- HfCuZn₁₁ (#12): r2SCAN reflectivity for light of wavelength 450 nm 60 %, reflectivity for light of wavelength 550 nm 56 %, reflectivity for light of wavelength 633 nm 57 %, reflectivity for light of wavelength 650 nm 57 %